Simulation summary

[r2SCAN+U+rVV10] Be2CuCl6 [C2/c]: volume of the unit cell (Z = 4) = 785.2 Å³
[LDA] Cd2ZnSTe2 [P3m1]: unit cell volume = 170.1 Å³, number of formula units Z = 1, volume per atom = 28.35 Å³
[PBE+D3(BJ)] W4SeS7 [R3m]: unit cell volume (hexagonal axes) = 637.5 Å³, number of formula units Z = 3
[r2SCAN+rVV10] C32H32N2O3 [C2]: unit cell volume = 1202 Å³, number of formula units Z = 2, volume per atom = 8.710 Å³
[MACE-MPA-0 (machine-learned potential)] Al8Pt3Ni [Pm-3m]: cell volume V = 202.8 Å³, number of atoms in the cell = 12
[LDA] InAl5AsSb5 [P3m1]: unit-cell volume = 338.5 Å³, number of formula units Z = 1, volume per atom = 28.21 Å³
[r2SCAN+rVV10] CuH2Se2O6 [P2_1/c]: conventional cell volume = 267.3 Å³, number of formula units Z = 2
[PBEsol] CuIr2Y2 [Immm]: cell volume V = 190.4 Å³, number of atoms in the cell = 10, volume per atom = 19.04 Å³
[r2SCAN+rVV10] W2Ta3 [I4/mmm]: cell volume (10 atoms) = 169.1 Å³
[r2SCAN+D3(BJ)] ScVO4 [Cmcm]: unit-cell volume = 308.3 Å³, number of formula units Z = 4
[PET-MAD-S 1.6 (machine-learned potential)] BAlNSb [Pmm2]: volume of the unit cell = 58.65 Å³, number of atoms in the cell = 4
[PET-OMat-S (machine-learned potential)] Pd3Co2Fe5 [P4/mmm]: unit cell volume (Z = 1) = 129.1 Å³
[rev-vdW-DF2] GaTe [F-43m]: unit-cell volume (Z = 4) = 284.3 Å³, volume per atom = 35.54 Å³
[HSE06] Al2Mg2CaSe6 [P1]: cell volume = 310.7 Å³, number of formula units Z = 1, volume per atom = 28.25 Å³
[r2SCAN] spinel Cr2MnO4: volume of the conventional unit cell (56 atoms) = 595.3 Å³
[r2SCAN] Ta3N2 [P6_3/mmc]: cell volume = 122.0 Å³, number of atoms in the cell = 10
[r2SCAN+rVV10] CuLa2TlSe4 [Cmcm]: unit cell volume = 905.9 Å³, number of atoms in the cell = 32
[LDA] CuAu-ordered GaAs0.5P0.5: conventional cell volume (4 atoms) = 83.67 Å³
[PBEsol] InGe [P4/mmm]: conventional cell volume = 43.57 Å³, number of formula units Z = 1, volume per atom = 21.79 Å³
[optB88-vdW] MgTi2W [P4/mmm]: cell volume = 70.55 Å³, number of atoms in the cell = 4, volume per atom = 17.64 Å³
[PBE] ordered Hf0.5Zr0.5TaSi2 [Pmm2]: volume of the unit cell = 136.5 Å³, number of atoms in the cell = 8
[MACE-MPA-0+D3(BJ) (machine-learned potential)] Cs6OBr4 [R-3c]: cell volume V (hexagonal axes) = 2833 Å³, number of atoms in the cell = 66
[r2SCAN+rVV10] ZnCr2Te4 [Fd-3m]: volume of the unit cell = 1459 Å³, number of atoms in the cell = 56
[r2SCAN] Sn2Zn3CuPt [P6_3/mmc]: unit cell volume = 246.0 Å³, number of formula units Z = 2, volume per atom = 17.57 Å³